Calculated properties

| Compound | Symmetry | System | Functional | Remark | Result |
|---|---|---|---|---|---|
| InRbS₂ | I4/mcm | in the KInS₂ lattice | HSE | - | theoretical direct band gap 3.349 eV |
| Cd₃MgS₆Zn₂ | P3m1 | - | HSE | - | theoretical direct band gap 2.511 eV; hole conductivity effective mass (directional harmonic mean) 0.578 mₑ |
| C₁₀H₆Cl₂N₂O₄ | P1̄ | (001) biaxial strain, ε = -1% | r2SCAN+D3(BJ) | - | theoretical direct band gap 1.576 eV |
| Cu₂Se₅Y₂Zn | Cm | - | r2SCANh | doubtful: it relaxed to a cell whose proportions differ from the given one's by over 8% | theoretical direct band gap 1.821 eV |